{"compound": "zinc-blende AlP", "space_group": "F-43m", "method": "PBEsol+D3(BJ)", "unit cell volume (Z = 4) [Å³]": 159.9}
{"compound": "Chevrel-phase Mo6TlS8", "method": "PET-OMat-S (machine-learned potential)", "cell volume V (hexagonal axes, Z = 3) [Å³]": 885.5}
{"compound": "Zr5SiN8", "space_group": "R-3m", "method": "PET-OMat-S (machine-learned potential)", "cell volume (hexagonal axes) [Å³]": 540.1, "number of atoms in the cell": 42}
{"compound": "CaWO4", "space_group": "I41/amd", "method": "PBEsol", "unit cell volume [Å³]": 359.5, "number of atoms in the cell": 24}
{"compound": "Mo3Au2", "space_group": "I4/mmm", "method": "HSE06", "unit cell volume (Z = 2) [Å³]": 163.6}
{"compound": "ScGaF6", "space_group": "R-3", "method": "PBE", "cell volume (hexagonal axes, Z = 3) [Å³]": 357.1, "volume per atom [Å³]": 14.88}
{"compound": "InGaN2", "space_group": "Pmmn", "method": "PBEsol", "cell volume [Å³]": 103.2, "number of formula units Z": 2}
{"compound": "Al4AsPSb2", "space_group": "Pm", "method": "PBE", "volume of the conventional unit cell [Å³]": 207.1, "number of atoms in the cell": 8, "volume per atom [Å³]": 25.89}